Simulation summary

Calculations on BeGa2GeN4 [P-42m] with r2SCAN meta-GGA yield a volume per atom of 10.3 Å³ per atom. Calculations on Ag2BaSnSe4(001) on TeO2(100) with r2SCAN+rVV10 with HSE06 band edges yield a valence band step from TeO2 to Ag2BaSnSe4 of 2.67 eV and a conduction band step from TeO2 to Ag2BaSnSe4 of -0.58 eV. With r2SCAN+rVV10, we obtain for a-Al-Hf-O (cation ratio Al:Hf = 62:38) (remark: a learned potential made the glass) a c_v (harmonic, 500 K) of 0.516 J/(g K) and a c_v (harmonic, 600 K) of 0.539 J/(g K). Calculations on Si2H4O2SSe [Pc] (at 1 GPa) with HSE06+D3 yield a unit-cell parameter a of 5.545 Å, a cell parameter along the b axis of 6.083 Å, a lattice parameter c of 8.388 Å, a density of 2.485 g/cc, a nearest-neighbor distance averaged over all atoms of 1.580 Å and a shortest Si–X distance (X in the first shell) of 1.460 Å.